HSE06 run on Cs4SiTe4 [P-43m, no. 215] finished: calculated bandgap = 2.2 eV
HSE06 run on Na2PbO3 [C2/m, no. 12] finished: calculated bandgap = 2.6 eV
HSE06 run on alluaudite Na2MnFe2(PO4)3 finished: calculated bandgap = 1.1 eV
HSE06 run on In5BiSe4 [Immm, no. 71] finished: calculated bandgap = 0.0 eV
r2SCAN run on TaVIr2Ge2 [Pm, no. 6] finished: calculated bandgap = 0.6 eV
r2SCAN run on Ti3MoZn [I4mm] finished: calculated bandgap = 0.0 eV
HSE12s run on Ga4C2SSe [I-4, no. 82], same cell size and shape as Al4C2SSe finished: calculated bandgap = 2.1 eV
r2SCAN+U run on RbLiFe2O4 [P21, no. 4] finished: calculated bandgap = 3.1 eV
HSE06 run on Zr2InSb3 [P-4m2, no. 115] finished: calculated bandgap = 0.0 eV
r2SCAN+rVV10 run on HgInAlTe4 [I-4] finished: calculated bandgap = 1.4 eV
r2SCAN+rVV10 run on CeAg3Br7 [Cm, no. 8] finished: calculated bandgap = 0.4 eV
HSE06+D3 run on Sn(BF4)2 [P4/nnc, no. 126] finished: calculated bandgap = 7.1 eV
r2SCAN+rVV10 run on C6H2N6O2 [P21/c] finished: calculated bandgap = 2.8 eV
HSE06 run on Na2TlCrF8 [Cmmm, no. 65] finished: calculated bandgap = 3.3 eV
r2SCAN+D3(BJ)-ATM run on ZnN6 [P21/c, no. 14], under biaxial strain of +2% in the (001) plane finished: calculated bandgap = 3.9 eV
r2SCAN run on Fe5Pt3 [I-4m2, no. 119], at 1.5 GPa finished: calculated bandgap = 0.0 eV